First-principles data

* NaBa2ReO6 (#225), (100)-oriented surface, NaReO4 termination above O, from the bulk band edges: r2SCAN meta-GGA surface electron affinity χ 4.59 eV
* gamma-lithium thiophosphate, (010)-oriented surface, Li2S2 termination above PS, from the bulk band edges: r2SCAN meta-GGA surface electron affinity χ 3.12 eV
* trigonal lithium hexafluorozirconate, (11-20)-oriented surface, film thickness 5.0 Å: DFT (PBEsol) surface electron affinity χ 2.14 eV
* BiSb3Se4Te2 (#8), 2D sheet, 1L: HSE06+D3 (remark: doubtful) surface electron affinity χ 4.54 eV
* ZnGeF6 (R-3), (01-12) surface, ending in F over 2 F, from the bulk band edges: HSE06 hybrid DFT surface electron affinity χ 4.79 eV
* LiLa4NiO8 (#65), (131)-oriented surface, half a plane of O termination above 2 La, from the bulk band edges: HSE06 hybrid DFT surface electron affinity χ 2.69 eV
* Sr3W2O9 (#15), (110)-oriented surface, half a plane of O termination above O, W, SrO, half a plane of O and SrO, from the bulk band edges: HSE06 hybrid DFT surface electron affinity χ 3.12 eV
* Mg2Si2As3P (#5), (110)-oriented surface, half a plane of As termination above Mg, from the bulk band edges: r2SCAN meta-GGA surface electron affinity χ 3.45 eV